Pb$_4$Al$_6$O$_{12}$Te (space group No. 217) by r2SCAN meta-GGA => bulk modulus 93 GPa
amorphous Si-Al-O-N (cation ratio Si:Al = 84:16, N/(N+O) = 0.19) by r²SCAN with HSE06's shift (remark: a learned potential made the glass) => calculated Tauc optical gap 5.95 eV, n (λ = 633 nm) 1.597
tetragonal sodium tetrahydridoborate (space group No. 137) by r2SCAN meta-GGA => enthalpy of formation -0.4 eV per atom [experiment: NaBH4 (Fm-3m): formation enthalpy -188.6 kJ/mol (298 K)]
Nb2VO3 (space group P4/mmm), (100) surface by r2SCAN meta-GGA => surface formation energy 1.4 J/m2
Cs2VSe2S (space group C2/m) by r²SCAN+rVV10 shifted to the HSE06 gap => calculated optical absorption onset relative to E$_g$ 0.14 eV, direct absorption onset at α = 10 μm⁻¹ 3.21 eV, direct absorption coefficient at 589 nm 0.00 per μm, theoretical maximum power conversion efficiency of a 0.5 μm thick solar cell from direct absorption 11.2 %
Cs$_2$YbF$_5$ (space group No. 12) by r2SCAN meta-GGA => effective mass of electrons along the crystallographic b axis 25 m_0
C$_{10}$H$_8$Br$_2$CdI$_2$N$_2$ (space group No. 14) by r²SCAN+rVV10 shifted to the HSE06 gap => direct absorption onset at α = 1 μm⁻¹ 4.16 eV, calculated optical absorption onset relative to E$_g$ 0.51 eV, direct absorption onset at α = 10 μm⁻¹ 4.81 eV, direct absorption coefficient at 589 nm 0.00 per μm, theoretical maximum power conversion efficiency of a 0.5 μm thick solar cell from direct absorption 0.0 %
Rb$_2$MgTlSb$_2$ (space group No. 72) by HSE06 hybrid DFT => calculated energy gap including spin-orbit interaction 0.00 eV
Cu$_8$Al$_2$Si (space group No. 12) by r2SCAN meta-GGA => shear modulus μ 50.9 GPa, elastic modulus 137 GPa, Poisson ratio (ν) 0.35, crystal density 7.43 g cm⁻³, bulk modulus −V(∂P/∂V) 153 GPa, universal anisotropy index A^U 4.7
TiFe$_4$Pd (space group No. 216) by PBEsol+DMFT => maximum dynamically screened moment of a d shell in the paramagnetic state 1.521 μ_B, highest instantaneous on-site magnetic moment of the d electrons 2.251 μ_B, quasiparticle mass renormalization 3.463
Ta$_4$Ga$_2$C (space group No. 227) by r2SCAN meta-GGA => crystal density 13.92 g cm⁻³, formation energy with respect to competing phases 52 meV/atom, atomization energy per atom 6.90 eV per atom, electronic density of states at the Fermi level N(E$_F$) 0.27 per eV per atom
SnMoO$_4$ (space group No. 109) by r2SCAN meta-GGA => reflectivity at 450 nm 17 %, reflectivity at 550 nm 13 %, reflectivity at 633 nm 9 %, reflectivity at 650 nm 9 %
ZnMoN$_2$ (space group No. 194) by r²SCAN + spin-orbit coupling (remark: The undoped crystal's own electrons and holes change the coefficient by 10 μV/K or more up to 10¹⁹ per cm³ at 600 K and up to 10¹⁹ at 900 K, and the second set's often at heavier doping and lower temperature too. Those values, of which some even have their sign reversed, hang on the gap, and on giving electrons and holes the same relaxation time. r2SCAN usually makes a gap too narrow. HSE06 gives these bands a gap of 0.98 eV) => S (undoped, 300 K) -214 μV K⁻¹, S (undoped, 600 K) -146 μV K⁻¹, S (undoped, 900 K) -114 μV K⁻¹
SrNiZnGa (space group No. 160) by r2SCAN meta-GGA => partial DOS of Sr 4d states at E$_F$ per eV and Sr atom 0.46, partial DOS of Ni 3d states at E$_F$ per eV and Ni atom 0.49, partial DOS of Zn 3d states at E$_F$ per eV and Zn atom 0.012, partial DOS of Ga 4s states at E$_F$ per eV and Ga atom 0.030, partial DOS of Ga 4p states at E$_F$ per eV and Ga atom 0.49
Sn$_5$GeSi$_2$C$_2$ (space group No. 8) by PET-MAD-S 1.6 (machine-learned potential) => polycrystalline longitudinal sound velocity 4.853 km/s, isotropic aggregate V$_S$ 2.726 km/s, θ$_D$ from the mean sound velocity 320.9 K
PuAu$_2$Zn$_3$ (space group No. 191) by r2SCAN meta-GGA => mean Bader basin volume V$_{Bader}$ of Pu 22.5 Å³, mean Bader basin volume V$_{Bader}$ of Au 21.6 Å³, mean Bader basin volume V$_{Bader}$ of Zn 15.2 Å³
Zr$_4$Ta$_2$C$_5$ (space group No. 12) by DFT (PBEsol) => weighted surface energy of the Wulff shape 2.11 J/m2, proportion of the equilibrium particle surface occupied by the dominant facet type 63.8 %, equilibrium morphology flatness 1, particle elongation (Gibbs–Wulff construction) 1.03, Wadell sphericity of the Wulff polyhedron 0.82, E$_{form}$ (5 nm NP) -0.627 eV per atom
Ge$_3$PO$_4$F$_3$ (space group No. 1), neutral interstitial fluorine, 33-atom supercell by HLE16 => total magnetization of the cell 1 μ_B, maximum atom-resolved spin moment 0.472 μ_B
ZnGa2Al9 (space group P4/mmm) by r2SCAN meta-GGA => reflectivity at 450 nm 91 %, reflectivity at 550 nm 90 %, reflectivity at 633 nm 88 %, reflectivity at 650 nm 87 %
AuZnAl (space group F-43m) by r2SCAN meta-GGA => enthalpy of formation -0.3 eV per atom
Co2UN2 (space group Cmcm) by r2SCAN meta-GGA => magnetic moment 0.5 Bohr magnetons per atom
La6Zn5Si (space group Cmmm) by r2SCAN meta-GGA => La 5d electron count per atom (filled states) 2.6, La 5d-band center vs. E$_F$ (occupied states) -1.66 eV, La 4f electron count per atom (filled states) 0.2, La 4f-band center vs. E$_F$ (occupied states) -0.98 eV, Zn 3d electron count per atom (filled states) 9.9, Zn 3d-band center vs. E$_F$ (occupied states) -7.19 eV
CsMgVF$_6$ (space group No. 74) by r²SCAN+U => mean atomic volume 15 Å³ per atom
Ac2Zn6Si3 (space group P-62m) by r2SCAN meta-GGA => Ac 6d electron count per atom (filled states) 2.8, Ac 6d-band center vs. E$_F$ (occupied states) -3.41 eV, Ac 5f electron count per atom (filled states) 0.6, Ac 5f-band center vs. E$_F$ (occupied states) -3.57 eV, Zn 3d electron count per atom (filled states) 10, Zn 3d-band center vs. E$_F$ (occupied states) -8.06 eV
Y$_5$Al$_2$Se$_2$ (space group No. 64) by r2SCAN meta-GGA => partial DOS of Y 4d states at E$_F$ per eV and Y atom 0.93, partial DOS of Al 3p states at E$_F$ per eV and Al atom 0.16, partial DOS of Se 4p states at E$_F$ per eV and Se atom 0.047
rubidium hexachlorotitanate(IV) (Rb$_2$TiCl$_6$) (space group No. 164), cell parameters taken from Cs$_2$TiCl$_6$ by r²SCAN+SOC => calculated band-gap energy 2.5 eV
Ba$_2$LaTi$_3$O$_9$ (space group No. 10), niobium-on-titanium substitution (site 2 of 2), 1 in every 6 substituted by r2SCAN meta-GGA => a-axis lattice constant 5.657 Å, length of lattice vector b 3.986 Å, c 8.934 Å, doped-site bond distance d$_{avg}$, averaged over the 6 nearest neighbours 2.015 Å, volume change per atom 1.564 %
FeTi3Sb2(PO4)6 (space group R3) by r²SCAN+U shifted to the HSE06 gap => calculated optical absorption onset relative to E$_g$ 0.01 eV, direct absorption onset at α = 10 μm⁻¹ 1.89 eV, direct absorption coefficient at 589 nm 0.00 per μm, theoretical maximum power conversion efficiency of a 0.5 μm thick solar cell from direct absorption 9.2 %
Ag$_5$(PO$_4$)Te (space group No. 129) by GW (G0W0 from r²SCAN) => calculated band-gap energy 1.6 eV
Ba$_2$MgSbAs (space group No. 36) by r²SCAN+rVV10 => ratio of bulk to shear moduli (K/G) 1.79, longitudinal sound velocity 3.54 km/s, shear sound velocity 2.00 km/s, v$_m$ 2.23 km/s, Debye temperature T$_D$ 203 K, κ$_{ph}$,min 0.39 W/m·K
CaTiN$_2$ (space group No. 59), holes by HSE06 + spin-orbit coupling => maximum PF/τ at 300 K 8.4 ×10¹⁰ W/(m K² s), maximum PF/τ at 600 K 29 ×10¹⁰ W/(m K² s), maximum PF/τ at 900 K 61 ×10¹⁰ W/(m K² s)
Ca$_4$ZnO$_5$ (space group No. 79), +1.5% (001) biaxial strain by HSE06 hybrid DFT => calculated minimum direct energy gap 4.633 eV, ΔE vs. the undeformed cell 4.162 meV/atom, mean in-plane stress (negative in compression) 3.510 GPa